Calculated properties

Mn3Ni12Zn (P4/mmm, No. 123) was studied in r2SCAN, where its occupation n_3d per Mn atom equals 5.7, its band center ε_3d − EF of occupied Mn states equals -2.50 eV, its occupation n_3d per Ni atom equals 8.8, its band center ε_3d − EF of occupied Ni states equals -2.03 eV, its occupation n_3d per Zn atom equals 10 and its band center ε_3d − EF of occupied Zn states equals -7.25 eV.
Y5Ni2Sn (I4/mcm, No. 140) was studied in r2SCAN, where its computed bandgap energy equals 0.00 eV.
Hole-type charge carriers in SrNb2V2O11 (Cm, No. 8) was studied in HSE06 with spin–orbit coupling, where its thermoelectric power at 600 K and a carrier density of 1e+18 cm⁻³ equals 753 uV/K, its thermoelectric power at 600 K and a carrier density of 1e+19 cm⁻³ equals 555 uV/K, its thermoelectric power at 600 K and a carrier density of 1e+20 cm⁻³ equals 358 uV/K and its thermoelectric power at 600 K and a carrier density of 1e+21 cm⁻³ equals 178 uV/K.
Within G0W0@r²SCAN, ZrGeSb (P4/nmm, No. 129) is found to have a G0W0 electron lifetime at 2 eV of 14.3 fs, an inelastic mean free path (IMFP) of 2 eV electrons from G₀W₀ of 7.1 nm, an inelastic mean free path (IMFP) of 5 eV electrons from G₀W₀ of 1.1 nm, a quasihole lifetime at 2 eV from one-shot GW of 6.2 fs and a hole IMFP at 2 eV (G0W0) of 3.16 nm.